First-principles data

ScFe2SiC (Cmcm) was studied in HSE06 hybrid DFT, where its conventional cell volume (Z = 4) equals 234.8 Å³.
Within HSE06 hybrid DFT, PdCo8 (I4/mmm) (remark: doubtful: the cell isn't fully relaxed) is found to have a conventional cell volume of 223.9 Å³, a number of formula units Z of 2 and a volume per atom of 12.44 Å³.
Within EAM (force field), NiAg2Cu3 (P2/m) is found to have a conventional cell volume of 83.07 Å³, a number of atoms in the cell of 6 and a volume per atom of 13.84 Å³.
Within r2SCAN meta-GGA, PON (I41/a) is found to have a conventional cell volume of 778.6 Å³ and a number of atoms in the cell of 48.
Within r2SCAN meta-GGA, Ti2Ta2Mn (Fmmm) is found to have a conventional cell volume of 319.4 Å³ and a number of atoms in the cell of 20.
Ba2ZnTeO6 (Fm-3m) was studied in GGA-PBE, where its conventional cell volume equals 558.3 Å³ and its number of formula units Z equals 4.
Cs2KRbSeS (I212121) was studied in GAM, where its conventional cell volume equals 1105 Å³ and its number of formula units Z equals 4.
Zn3Sb2 (trizinc diantimonide) (Pn-3m) was studied in GGA-PBEsol, where its conventional cell volume (10 atoms) equals 242.0 Å³.
PbCdI4 (P3m1) was studied in PET-OMAD-S+D3(BJ) (machine-learned potential), where its conventional cell volume (6 atoms) equals 208.1 Å³.
Within r2SCAN meta-GGA, Nb5Ru6Au (Immm) is found to have a conventional cell volume of 377.5 Å³ and a number of atoms in the cell of 24.
Within GGA-PBEsol, Mg2Zr2Pt3 (R-3m) is found to have a conventional cell volume (hexagonal axes, 21 atoms) of 395.4 Å³.
LiMg (R-3m) was studied in r2SCAN meta-GGA, where its conventional cell volume (hexagonal axes) equals 493.7 Å³ and its number of atoms in the cell equals 24.
Within GGA-PBEsol, ScLuS3 (Pnma) is found to have a conventional cell volume (Z = 4) of 411.1 Å³ and a volume per atom of 20.55 Å³.
MgTa2Mn (P4/mmm) was studied in r2SCAN meta-GGA, where its conventional cell volume (Z = 3) equals 202.0 Å³ and its volume per atom equals 16.83 Å³.
Within GGA-PBEsol, Co3PdSi4 (R3) is found to have a conventional cell volume (hexagonal axes) of 272.8 Å³, a number of formula units Z of 3 and a volume per atom of 11.36 Å³.
Within r2SCAN meta-GGA, Rh2CuAl3 (P4/mmm) is found to have a conventional cell volume of 78.75 Å³ and a number of formula units Z of 1.
Within DFT-LDA, Sn3SiGe4 (Cm) is found to have a conventional cell volume (16 atoms) of 409.4 Å³.
Within r2SCAN+rVV10, PtIn2I6 (R-3) is found to have a conventional cell volume (hexagonal axes, 27 atoms) of 974.2 Å³.
NdV2O6(IO3) (Pbcm) was studied in r2SCAN meta-GGA, where its conventional cell volume (52 atoms) equals 734.2 Å³.
Ca2AsCl (R-3m) was studied in r2SCAN+rVV10, where its conventional cell volume (hexagonal axes) equals 313.4 Å³ and its number of formula units Z equals 3.
Within r2SCAN meta-GGA, NaNbF5 (C2/c) is found to have a conventional cell volume (28 atoms) of 437.6 Å³.
Within PET-OMat-S (machine-learned potential), Mg2CdZn2Te5 (R3m) is found to have a conventional cell volume (hexagonal axes) of 986.4 Å³, a number of formula units Z of 3 and a volume per atom of 32.88 Å³.
Within HSE06 hybrid DFT, CuSbSiTe4 (I-4) is found to have a conventional cell volume of 474.3 Å³, a number of formula units Z of 2 and a volume per atom of 33.88 Å³.
SrLiBi (P-6m2) was studied in WC, where its conventional cell volume (3 atoms) equals 89.08 Å³.
Within r2SCAN meta-GGA, RbCoO2 (P63/mmc) is found to have a conventional cell volume of 96.00 Å³ and a number of formula units Z of 2.
Ti5Cu3 (P-4m2) was studied in GGA-PBEsol, where its conventional cell volume (8 atoms) equals 114.3 Å³ and its volume per atom equals 14.29 Å³.
Zn3CdSe4 (Cm) was studied in HSE06 hybrid DFT, where its conventional cell volume equals 393.2 Å³ and its number of formula units Z equals 2.
SiSe (silicon monoselenide) (P21/c) was studied in r2SCAN meta-GGA, where its conventional cell volume (8 atoms) equals 205.3 Å³.
Sb2Se2Te (C2/m) was studied in PET-MAD-S 1.6+D3(BJ) (machine-learned potential), where its conventional cell volume (Z = 2) equals 287.6 Å³.
ZrV2SSe5 (P3m1) was studied in PBE+D3(BJ), where its conventional cell volume equals 181.8 Å³ and its number of formula units Z equals 1.
Within GGA-PBEsol, SnGeO4 (R-3m) is found to have a conventional cell volume (hexagonal axes) of 885.9 Å³, a number of formula units Z of 6 and a volume per atom of 24.61 Å³.
simple cubic germanium was studied in GGA-PBE, where its conventional cell volume equals 19.90 Å³ and its number of atoms in the cell equals 1.